Computed values

## HfTi2O3 (P-62m)
PET-OMAD, quasi-harmonic to first order, at constant pressure (on a structure that the potential relaxed and DFT didn't) results
heat capacity at constant pressure at 300 K by a learned potential: 117.0 J/(mol K)

## Na6PdI8 (Fm-3m)
a learned potential, quasi-harmonic to first order, at constant pressure, on a structure that the potential relaxed and DFT didn't results
heat capacity at constant pressure at 300 K by a learned potential: 381 J/(mol K)

## HoPd4Ge3 (P4/mmm)
a learned potential, quasi-harmonic to first order, at constant pressure, on a structure that the potential relaxed and DFT didn't results
heat capacity at constant pressure at 300 K by a learned potential: 195.2 J/(mol K)

## Ho2MgZrAs4 (P4/mmm)
a learned potential, quasi-harmonic to first order, at constant pressure, on a structure that the potential relaxed and DFT didn't results
heat capacity at constant pressure at 300 K by a learned potential: 193.6 J/(mol K)

## Zr5Si3N (P6_3/mcm)
a learned potential, quasi-harmonic to first order, at constant pressure, on a structure that the potential relaxed and DFT didn't results
heat capacity at constant pressure at 300 K by a learned potential: 198.0 J/(mol K)

## Y4Sb3 (I-43d)
a learned potential, quasi-harmonic to first order, at constant pressure, on a structure that the potential relaxed and DFT didn't results
heat capacity at constant pressure at 300 K by a learned potential: 172.2 J/(mol K)

## YbAuCd (P-62m)
PET-OMat, quasi-harmonic to first order, at constant pressure, on a structure that the potential relaxed and DFT didn't results
heat capacity at constant pressure at 300 K by a learned potential: 75.0 J/(mol K)

## Mg2Ti2NbN5 (I4_1/a)
a learned potential, quasi-harmonic to first order, at constant pressure, on a structure that the potential relaxed and DFT didn't results
heat capacity at constant pressure at 300 K by a learned potential: 185 J/(mol K)